According to r2SCAN, with independent particles, ScWMoB6 (R3m, #160) has an extinction coefficient k of the film at 193 nm of 1.89, a n_film(193 nm) of 2.11 and a thickness needed to block 193 nm light to OD 3 of 55 nm.

According to r2SCAN, with independent particles, Ca2PdSi (P21/m, #11) has an extinction coefficient k of the film at 193 nm of 1.40 and a n_film(193 nm) of 1.09.